Computed values

Within r2SCAN, Mg2RhAl3 [R-3m] is found to have a unit cell volume (hexagonal axes, Z = 3) of 299.6 Å³.

Ce3MnBi5 [P63/mcm, hexagonal] was studied in r²SCAN+rVV10, where its unit cell volume (18 atoms) equals 516.1 Å³ and its volume per atom equals 28.67 Å³.

Within r²SCAN+rVV10, Hg3ZnTe4 [I-42m, tetragonal] is found to have a unit cell volume (16 atoms) of 526.4 Å³.

Rb4ICl7 [Amm2, orthorhombic] was studied in HSE06, where its unit cell volume equals 962.1 Å³, its number of formula units Z equals 2 and its volume per atom equals 40.09 Å³.

BaHgZnSb2 [Pnma] was studied in r2SCAN, where its unit cell volume equals 598.0 Å³, its number of atoms in the cell equals 20 and its volume per atom equals 29.90 Å³.

YInAl2As4 [P4/mmm, tetragonal] was studied in PBEsol, where its unit cell volume (Z = 1) equals 168.5 Å³.

FeSb3 skutterudite was studied in PBE, where its unit cell volume (Z = 8) equals 774.4 Å³ and its volume per atom equals 24.20 Å³.

Ca3GeN [Pm-3m] was studied in r2SCAN, where its unit cell volume equals 109.9 Å³ and its number of formula units Z equals 1.

Within r2SCAN, TiNb2C2 [C2/c, monoclinic] is found to have a unit cell volume (20 atoms) of 257.8 Å³.

Within r2SCAN, NbAl10 [Fd-3m] is found to have a unit cell volume of 3113 Å³ and a number of atoms in the cell of 176.

Within PET-OMat-S (machine-learned potential), SrFeNO2 [P4/mmm, tetragonal] is found to have a unit cell volume (5 atoms) of 61.25 Å³.

V3C [Pnma, orthorhombic] was studied in PET-OMAD-S (machine-learned potential) (remark: doubtful: it relaxed to a cell whose proportions differ from the given one's by over 8%), where its unit cell volume equals 168.1 Å³ and its number of formula units Z equals 4.

Cu3GaS4 [I-42m, tetragonal] was studied in HSE06, where its unit cell volume (16 atoms) equals 293.6 Å³.

Within r2SCAN, CuZnH3 [Pm-3m, cubic] is found to have a unit cell volume (5 atoms) of 42.44 Å³.

Within r2SCAN, Co2FeAl [Fm-3m] is found to have a unit cell volume of 181.1 Å³, a number of formula units Z of 4 and a volume per atom of 11.32 Å³.

Within PET-OMAD-S+D3(BJ) (machine-learned potential), rhombohedral Ba2BiTaO6 is found to have a unit cell volume (hexagonal axes, Z = 3) of 457.6 Å³ and a volume per atom of 15.25 Å³.

Within SCAN, GeHgS2 [P3m1, trigonal] is found to have a unit cell volume (Z = 1) of 95.01 Å³ and a volume per atom of 23.75 Å³.

InAl3P4 [P3m1, trigonal] was studied in GFN1-xTB (tight binding), where its unit cell volume equals 181.9 Å³, its number of formula units Z equals 1 and its volume per atom equals 22.73 Å³.

Within MS-PBEl, V2RhGa [P4/mmm, tetragonal] is found to have a unit cell volume of 54.01 Å³ and a number of formula units Z of 1.

Sc2MgZrC [P4/mmm, tetragonal] was studied in r2SCAN, where its unit cell volume (Z = 1) equals 97.30 Å³.

Within MACE-MPA-0 (machine-learned potential), Ti3V3Ir2 [R32, rhombohedral] is found to have a unit cell volume (hexagonal axes) of 342.7 Å³ and a number of atoms in the cell of 24.

Within PBEsol, Ti2Pt2AlSb [I-42d, tetragonal] is found to have a unit cell volume (24 atoms) of 444.8 Å³.

Within PBEsol, ScTiCo2 [P4/mmm, tetragonal] is found to have a unit cell volume (Z = 1) of 54.81 Å³ and a volume per atom of 13.70 Å³.

CsK3GaI5 [P1, triclinic] was studied in r2SCAN, where its unit cell volume (10 atoms) equals 464.3 Å³ and its volume per atom equals 46.43 Å³.